Simulation summary

| formula | symmetry | method | formation energy from the elements [eV/atom] |
|---|---|---|---|
| NbInO2 | R-3m | DFT-r2SCAN | -1.85 |
| ScTi15N8 | Imm2 | DFT-r2SCAN | -1.44 |
| SiCl4 | I-42m | DFT (LDA) | -1.43 |
| K15NaNi8O16 | Cm | r2SCAN+U | -1.28 |